First-principles data

Crystal & Space group & Functional & Result \\
\hline
HfO₈Zr₃ & I-42m, #121 & PBE & unit cell volume 547.6 Å³; number of formula units Z 4 \\
HfMgO₇Si₂ & C2, #5 & SCAN+rVV10 & unit cell volume 246.9 Å³; number of atoms in the cell 22 \\
CdMgTe₂ & P-3m1, #164 & LDA & unit cell volume 314.3 Å³; number of formula units Z 3 \\
Bi2O2S & I4/mmm & PBE & unit cell volume 182.0 Å³; number of formula units Z 2 \\
CrNi₃Pt & C2/m, #12 & MACE-MPA-0 (machine-learned potential) & unit cell volume (20 atoms) 241.4 Å³ \\
Ga₂MgTe₄ & Ama2, #40 & revTPSS & unit cell volume (Z = 4) 908.1 Å³ \\
Pb2CdS3 & Imm2 & r2SCAN+rVV10 & unit cell volume (Z = 2) 296.4 Å³ \\
PtSiTa & P6₃mc, #186 & LDA & unit cell volume (6 atoms) 89.87 Å³ \\
Cu2SnTe3 & Cc & HSE06 & unit cell volume (Z = 4) 697.4 Å³; volume per atom 29.06 Å³ \\
AsNbS₂ & R-3m, #166 & r²SCAN & unit cell volume (hexagonal axes) 526.1 Å³; number of formula units Z 6 \\
ZrNbTiN3 & P6322 & PBEsol & unit cell volume (12 atoms) 130.4 Å³ \\
Ag2CuSbSe4 & I-4 & PET-MAD-S 1.6 (machine-learned potential) & unit cell volume 413.5 Å³; number of atoms in the cell 16 \\
Bi₂Li₃PdY & R3m, #160 & r2SCAN+rVV10 & unit cell volume (hexagonal axes, 21 atoms) 440.8 Å³ \\
OSn₃Ti₅ & P6₃/mcm, #193 & r2SCAN+rVV10 & unit cell volume (Z = 2) 296.5 Å³; volume per atom 16.47 Å³ \\
O₈Si₃Ti & R3m, #160 & PET-OMat-S (machine-learned potential) & unit cell volume (hexagonal axes, 36 atoms) 684.5 Å³ \\
AcLaO₃ & P3m1, #156 & HSE06 & unit cell volume (Z = 1) 86.45 Å³ \\
Ca₃CdTe₄ & P-43m, #215 & r²SCAN & unit cell volume 336.1 Å³; number of atoms in the cell 8; volume per atom 42.01 Å³ \\
CdSe₃Zn₂ & P3m1, #156 & Stillinger-Weber (force field) & unit cell volume 145.8 Å³; number of formula units Z 1 \\
In₅RuSc₆ & Cmmm, #65 & r²SCAN & unit cell volume (24 atoms) 507.4 Å³; volume per atom 21.14 Å³ \\
antifluorite Li2S & Fm-3m & PBEsol & unit cell volume (12 atoms) 180.8 Å³; volume per atom 15.07 Å³ \\
WMoO4 & P-421m & PBE & unit cell volume (12 atoms) 135.8 Å³; volume per atom 11.32 Å³ \\
ordered ZnS₀.₇₅Se₀.₂₅ & R3m, #160 & r2SCAN+rVV10 & unit cell volume (hexagonal axes) 482.1 Å³; number of atoms in the cell 24 \\
Co₂Ni₂RuSi₁₀ & R3m, #160 & GFN1-xTB (tight binding) & unit cell volume (hexagonal axes) 663.8 Å³; number of formula units Z 3 \\
Co4Fe5Ni & P2/m & PET-OMat-S (machine-learned potential) & unit cell volume 114.4 Å³; number of atoms in the cell 10; volume per atom 11.44 Å³ \\